crystal, space group, theory, remark, total magnetic moment [μB per formula unit]
rhombohedral Ni2Co, R-3m, r2SCAN, -, 3.32
orthorhombic PbFe5, Cmmm, LDA, another spin order may be lower, 12.51
tetragonal Zr2CaSrO6, P4_2mc, r2SCAN, -, 0.00
trigonal CuPtCo, P3m1, LDA, another spin order may be lower, 1.82
BaMg11Zn12Se24, Pm, HSEsol, -, 0.00
Cr4Tl13Si4, Imm2, PBE, -, 0.02
tetragonal MoNb2Sb2AsTe4, I-42m, r²SCAN+rVV10, -, 0.00
rhombohedral MoHf3Se6, R-3, TM, another spin order may be lower, 1.37
monoclinic CrAgP2Se6, C2, rev-vdW-DF2, -, 3.0
trigonal Sn12GdSr2CsO16, P3, r2SCAN, the magnetic order is undecided, 7.00
tetragonal Mg3O2Se, P4/mmm, r²SCAN+rVV10, -, 0.00
trigonal K3TlTe2O6, P-3, r2SCAN, -, 0.00